Calculated properties

Pa3AcRb4O12 (Im-3m)
functional: r2SCAN meta-GGA
total spin moment (SOC included): 0.00 μB per formula unit

Bi3La5 (P6_3/mcm)
functional: r2SCAN+rVV10
total spin moment (SOC included): 1.69 μB per formula unit

Pb4Sr5 (Pnma)
functional: r2SCAN meta-GGA
total spin moment (SOC included): 0.15 μB per formula unit

PtY2La (Pnma)
functional: r2SCAN meta-GGA
total spin moment (SOC included): 0.80 μB per formula unit

Am9O16 (P-1)
functional: r2SCAN meta-GGA
total spin moment (SOC included): 47.55 μB per formula unit

Pt2Ag2O7 (Fd-3m)
functional: r2SCAN meta-GGA
total spin moment (SOC included): 0.89 μB per formula unit

Au2Y7Te2 (Imm2)
functional: r2SCAN meta-GGA
total spin moment (SOC included): 1.99 μB per formula unit

Gd5Pt2In4 (Pbam)
functional: r2SCAN meta-GGA
total spin moment (SOC included): 7.98 μB per formula unit